DFT results

[DFT-r2SCAN] Zr5TiN6 [P63/mcm]: formation enthalpy = -1.92 eV/atom
[r2SCAN+rVV10] Rb2 Sb4 Zn5 [Cmcm]: average Bader charge of Rb = 0.76 e, average Bader charge of Zn = 0.33 e, average Bader charge of Sb = -0.79 e
[r2SCAN + SOC] Ni5 Pd2 V1 [Pbam]: V orbital magnetic moment (spin quantization axis along b) = -0.006 Bohr magnetons, m_orb(V) for M ∥ c = -0.011 Bohr magnetons
[DFT-r2SCAN] Bi1 Cs1 Pb1(111) surface [C2221]: specific surface energy = 0.18 J m-2
[r2SCAN+rVV10] β-GaS [P63/mmc]: u_rms,∥c(Ga, 298 K) = 0.113 angstrom, u_rms,⊥c(Ga, 298 K) = 0.092 angstrom, u_rms,∥c(S, 298 K) = 0.115 angstrom, u_rms,⊥c(S, 298 K) = 0.088 angstrom
[r2SCAN+rVV10] O6 Sb1 Tl1 W1(121) surface [Ima2] (remark: perhaps lowered by a distortion): specific surface energy = 1.14 J m-2
[DFT-PBEsol] Ta1 W7 [P4/mmm]: formation enthalpy = -0.06 eV/atom
[DFT-r2SCAN] Au4 Ga2 Sn5 [C2/m]: interband ε_2 at 0.5 eV = 181, interband ε_2 at 0.75 eV = 95, interband ε_2 at 1 eV = 62, interband ε_2 at 1.25 eV = 43, interband ε_2 at 1.5 eV = 32, interband ε_2 at 2 eV = 19
[DFT-r2SCAN] pyrargyrite (Ag3SbS3) [R3c], antimony-121 Mössbauer spectra: Sb isomer shift δ (vs. InSb) = -3.89 mm/s, antimony nuclear quadrupole coupling e²Qq = 10.27 mm/s, V_zz(Sb) = -23.4 ×10²¹ V/m², quadrupole asymmetry parameter for antimony = 0.00
[DFT-r2SCAN] Co3 Ni12 Rh1 [P4/mmm]: volume magnetization μ_0M = 1.06 T, degree of spin polarisation at the Fermi energy = -71 %
[DFT-r2SCAN] Hf2NiP [P21/m]: G-modulus = 104 GPa, Young modulus = 260 GPa, Poisson coefficient = 0.25, mass per unit volume = 11.5 g/cm^3, modulus of hydrostatic compression = 176 GPa, elastic anisotropy (universal index) = 0.20
[DFT-r2SCAN] Ga5 Np1 Pt1 [P4/mmm]: magnitude of m_s(Np) with SOC = 3.23 Bohr magnetons
[r2SCAN+rVV10] Mg1 Se2 Sr1 [R-3m], 300 K: cubic anharmonic force as a percentage of the harmonic force at classical thermal displacements = 19, percent of heat-carrying phonon scattering due to four-phonon processes = 12, percentage of κ_lat carried by phonon coherences = 4
[r2SCAN+rVV10] Ba3 S2 Se1 [Immm], 600 K: lattice thermal conductivity along the a axis = 2.5 W/mK, κ_L,b = 2.6 W/mK, κ_L along c = 2.5 W/mK
[r2SCAN+rVV10] B4 Ba7 S13 [C2/c]: number of electrons in occupied 5p states per Ba atom = 6.0, barium 5p band centre (filled states only, valence band top at zero) = -11.73 eV, number of electrons in occupied 2p states per B atom = 2.3, number of electrons in occupied 3p states per S atom = 4.9, sulfur 3p band centre (filled states only, valence band top at zero) = -1.72 eV
[r2SCAN+rVV10] Br4 Pu1 Tl1 [C2/m]: magnitude of m_s(Pu) with SOC = 4.62 Bohr magnetons, total m_s (with SOC) = 4.85 μB per formula unit
[DFT-r2SCAN] F6 Rh1 Sc1 [R-3]: Sc-projected mean phonon frequency = 300 cm-1, Rh-projected mean phonon frequency = 261 cm-1, F-projected mean phonon frequency = 316 cm-1
[DFT-r2SCAN] Ca1 F2 [P4/nmm]: net magnetization = 0.00 Bohr magnetons per atom
[DFT-PBEsol] Li1 Ni1 Rh1 Ta1 [I-4m2]: lowest ω_opt(Γ) (< 0 if imaginary) = 170.8 cm-1
[r2SCAN+rVV10] Ni1 S2 [P21/c]: formation enthalpy = -0.35 eV/atom [observed: Ni1 S2 (cubic, Pa-3): formation enthalpy = -131.38 kJ/mol (298.15 K)]
[DFT-PBEsol] CuC2N3 [Pnma], -2% biaxial strain in the (001) plane: strain energy = 1.284 meV atom⁻¹, average in-plane stress (tensile positive) = -0.535 GPa
[r2SCAN + SOC] As1 In1 S3 [Cmc21]: SOC-induced valence-band spin splitting = 9 meV, CB spin splitting = 15 meV, spin-splitting coefficient α_CB = 0.19 eV Å
[DFT-r2SCAN] Al1 Er1 O6 Te1 [P-31c] (remark: 4f levels left out): hull distance = 0.0 meV atom⁻¹, mass per unit volume = 6.62 g/cm^3, formation energy with SOC = -2.602 eV/atom
[DFT-r2SCAN] ScAl3 on top of Si(001): interfacial energy γ = 1.00 J m-2